Computed values

Crystal; Space group; measured; Method; Result
Zn5SbTe3Br; P1, #1; -; DFT (r2SCAN); "D_calc 5.28 g/cm3; E_compound − E_competing phases 29 meV/atom; E_coh 2.29 eV per atom"
Nb2O2BrF5; P1; -; r2SCAN+rVV10; "D_calc 4.02 g/cm3; E_compound − E_competing phases 81 meV/atom; E_coh 5.43 eV per atom"
NaInS2; R-3m; -; r2SCAN+rVV10; "D_calc 4.07 g/cm3; E_compound − E_competing phases -82 meV/atom; E_coh 3.60 eV per atom"
KTlF2; P4/mmm, #123; -; optB86b-vdW; "D_calc 5.70 g/cm3; E_compound − E_competing phases 19 meV/atom"
SmOF; R-3m; SmOF (phase not stated): density 7.17 g/cm³; DFT (r2SCAN); "D_calc 7.23 g/cm3; E_compound − E_competing phases -50 meV/atom"
LiVSi2O6; C2/c; -; r2SCAN+U; "D_calc 3.36 g/cm3; E_compound − E_competing phases -14 meV/atom"
lithium thiocyanate (LiSCN); Pmn21, #31; -; DFT (r2SCAN); "D_calc 1.77 g/cm3; E_compound − E_competing phases 154 meV/atom; E_coh 4.65 eV per atom"
RbOCN; R3m; -; DFT (r2SCAN); "D_calc 2.30 g/cm3; E_coh 5.06 eV per atom"
Th2Co15Ni2; R-3m; -; DFT (r2SCAN); "D_calc 9.87 g/cm3; E_compound − E_competing phases 18 meV/atom; E_coh 4.92 eV per atom; Fermi-level density of states 0.96 per eV per atom"
Y5Ir2; C2/c; -; DFT (r2SCAN); "D_calc 7.45 g/cm3; E_compound − E_competing phases -21 meV/atom; E_coh 5.66 eV per atom; Fermi-level density of states 0.92 per eV per atom"
La2Cu8Zn9; R-3m; -; DFT (r2SCAN); "D_calc 7.90 g/cm3; E_compound − E_competing phases 30 meV/atom; E_coh 2.96 eV per atom; Fermi-level density of states 0.38 per eV per atom"
AgCuBr2; P4/nmm, #129; -; r2SCAN+rVV10; "D_calc 5.82 g/cm3; E_coh 2.88 eV per atom"